vanadium sesquioxide [P$\bar{1}$]
functional: r²SCAN+U
B/G ratio: 2.56
longitudinal wave speed c$_{L}$: 7.80 km s⁻¹
transverse sound velocity: 3.95 km s⁻¹
v$_{m}$: 4.43 km s⁻¹
Debye characteristic temperature: 605 K
minimum lattice thermal conductivity κ$_{min}$: 1.8 W/m·K
experiment: V2O3 (phase not stated): Debye temperature = 643 K (150 to 273 K, from elastic constants); V2O3 (α-Al2O3 type (trigonal), R-3c): longitudinal speed of sound = 7.517 km/s (single crystal, 273 K, Hill average, ultrasonic pulse), transverse speed of sound = 4.058 km/s (single crystal, 273 K, Hill average, ultrasonic pulse)